Computed values

r2SCAN meta-GGA run on HfCuZn2 in Cmcm finished: partial DOS of Hf 5d states at EF per eV and Hf atom = 1.00, partial DOS of Cu 3d states at EF per eV and Cu atom = 0.085, partial DOS of Zn 3d states at EF per eV and Zn atom = 0.014
r2SCAN meta-GGA run on tantalum(V) oxide (Ta2O5) in C2/m, No. 12 finished: stiffness coefficient c46 = 1.4 GPa
r2SCAN meta-GGA run on Hf2SbAs in P63/mmc finished: ωp = 2.56 eV, Fermi velocity vF (rms) = 4.76 ×10⁵ m/s, ρ·λ = 39.2 ×10⁻¹⁶ Ω m², minimum plasma energy ħω_p = 2.22 eV, largest principal plasma frequency = 2.71 eV, ρλ product along the best axis = 35.2 ×10⁻¹⁶ Ω m²
r2SCAN meta-GGA run on RuSbTe(0 1 0) surface in P21, No. 4, top layer Te, then Ru finished: E_vac − EF = 4.65 eV
DFT (PBEsol) run on MgSc2Al in Fm-3m, No. 225 finished: bulk elastic modulus = 68 GPa
r2SCAN meta-GGA run on SrNiAl9 in P63/mmc, No. 194 finished: formation energy from the elements = -0.26 eV atom⁻¹
r²SCAN+SOC run on ordered TiPtS0.5Se3.5 in P3m1, No. 156, neutral point defect S(Se) (site 2 of 7), 36-site supercell, all Δμ = 0 relative to the elemental phases (remark: doubtful: it includes the strain energy of another functional's geometry) finished: formation enthalpy = -0.27 eV
r²SCAN shifted to the HSE06 gap run on NaNbS6 in Cc finished: calculated offset of the absorption onset above the band gap = 0.09 eV, direct absorption onset at α = 10 μm⁻¹ = 2.83 eV, 589 nm absorption coefficient due to k-conserving transitions = 0.00 per μm, limiting efficiency of a 0.5-micrometre-thick solar cell based on the direct absorption spectrum = 10.3 %